Calculated properties

r2SCAN predicts that BaCr2O4 (space group P21/m) has a theoretical density of 5.40 g/cm³, a signed distance to the hull of all other phases (positive above) of -61 meV per atom and a crystal binding energy relative to isolated atoms of 5.54 eV per atom. In the lab, BaCr2O4 (orthorhombic) shows a density of 4.9 g/cm³.
LDA predicts that Li2CuP (space group P63/mmc) has a calculated band-gap energy of 0.0 eV.
r2SCAN+rVV10 predicts that HgFe2Se4 (space group I-42m) has a theoretical density of 6.13 g/cm³ and a crystal binding energy relative to isolated atoms of 3.34 eV per atom.
PBE gives a sheet of Hf2Sn2TeS3Se4 a nearest-neighbor distance averaged over all atoms of 2.592 Å, a vertical distance between the top and bottom atoms of 3.366 Å, a unit-cell edge length a of 7.518 Å, a b of 13.62 Å, a mean bond length at the S site for 3-fold coordination of 2.675 Å and a mean bond length at the Te site for 3-fold coordination of 2.909 Å.